Calculated properties

Q: What does r2SCAN give for Cd4BeS5 (space group I-4) (remark: signs depend on the cell's orientation)?
A: The electronic EO coefficient r41^el is -1.32 pm/V, the electronic EO coefficient r63^el is -1.33 pm/V, the electronic EO coefficient r51^el is -1.08 pm/V and the electronic EO coefficient r13^el is -1.09 pm/V.

Q: What does r2SCAN and r2SCAN+rVV10 give for SrAg2SnSe2S2 (space group C2) (remark: signs depend on the cell's orientation)?
A: The electronic EO coefficient r43^el is 0.91 pm/V, the electronic EO coefficient r32^el is 1.04 pm/V, the electronic EO coefficient r12^el is -0.83 pm/V, the electronic EO coefficient r61^el is -0.68 pm/V, the electronic EO coefficient r22^el is 0.63 pm/V and the electronic EO coefficient r41^el is -0.12 pm/V.

Task: estimate the r2SCAN and r2SCAN+rVV10 result for MgZnSe2 (space group P-4m2) (remark: signs depend on the cell's orientation).
Answer: electronic EO coefficient r13^el 1.32 pm/V and electronic EO coefficient r51^el 1.36 pm/V

Task: estimate the r2SCAN and r2SCAN+rVV10 result for NaInBr4 (space group P212121) (remark: signs depend on the cell's orientation).
Answer: electronic EO coefficient r63^el 0.25 pm/V, electronic EO coefficient r41^el 0.25 pm/V and electronic EO coefficient r52^el 0.25 pm/V

Task: estimate the r2SCAN and r2SCAN+rVV10 result for Ca2MgBiSb (space group Cmc21) (remark: signs depend on the cell's orientation).
Answer: electronic EO coefficient r23^el 0.81 pm/V, electronic EO coefficient r33^el 0.32 pm/V, electronic EO coefficient r13^el -0.72 pm/V, electronic EO coefficient r51^el -0.73 pm/V and electronic EO coefficient r42^el 0.84 pm/V

Q: What does r2SCAN and r2SCAN+rVV10 give for MgHg3S4 (space group P-43m) (remark: signs depend on the cell's orientation)?
A: The electronic EO coefficient r41^el is -3.55 pm/V.

Task: estimate the r2SCAN and r2SCAN+rVV10 result for YAgTe2 (space group P-421m) (remark: signs depend on the cell's orientation).
Answer: electronic EO coefficient r41^el 0.04 pm/V and electronic EO coefficient r63^el 0.03 pm/V

Q: What does r2SCAN give for Ca7H12Cl2 (space group P-6) (remark: signs depend on the cell's orientation)?
A: The electronic EO coefficient r22^el is -0.03 pm/V and the electronic EO coefficient r11^el is -0.05 pm/V.

Task: estimate the r2SCAN result for Cs3(NH3)4F3 (space group I-43d) (remark: signs depend on the cell's orientation).
Answer: electronic EO coefficient r41^el -0.27 pm/V

Task: estimate the r2SCAN result for Sr3Ga3SbSi2O14 (space group P321) (remark: signs depend on the cell's orientation).
Answer: electronic EO coefficient r41^el 0.00 pm/V and electronic EO coefficient r11^el 0.36 pm/V

Task: estimate the r2SCAN and r2SCAN+rVV10 result for MgGaAlTe3Se (space group P1) (remark: signs depend on the cell's orientation).
Answer: electronic EO coefficient r52^el -3.62 pm/V, electronic EO coefficient r41^el -3.66 pm/V, electronic EO coefficient r63^el -3.80 pm/V, electronic EO coefficient r13^el 0.70 pm/V, electronic EO coefficient r51^el 0.69 pm/V and electronic EO coefficient r53^el -0.70 pm/V

Q: What does r2SCAN and r2SCAN+rVV10 give for boron oxyfluoride (space group Cm) (remark: signs depend on the cell's orientation)?
A: The electronic EO coefficient r42^el is 0.73 pm/V, the electronic EO coefficient r62^el is 0.63 pm/V, the electronic EO coefficient r31^el is -0.38 pm/V, the electronic EO coefficient r21^el is 0.52 pm/V, the electronic EO coefficient r23^el is 0.62 pm/V and the electronic EO coefficient r53^el is -0.39 pm/V.